WSnCu6Se8 (F-43m, No. 216) / DFT-r2SCAN / largest squared electromechanical coupling factor for thickness-shear vibration 0.0 % / maximum e_31,f of a clamped film 0.03 C/m² / max. energy harvesting FoM 0 GPa
Mo2Si (I4/mcm, No. 140), lattice fixed to that of Ta2Si / DFT-r2SCAN / lowest ω_opt(Γ) (< 0 if imaginary) 104.0 cm⁻¹
TaInBi2O7 (Imma, No. 74) / DFT-r2SCAN / electron effective mass m_e* along the c direction 0.41 m_e / conduction-band effective mass along b 0.70 m_e / a-axis electron effective mass 0.85 m_e
TaAgRb2S4 (Fddd, No. 70) / r2SCAN+rVV10 / ΔE_f -1.21 eV/atom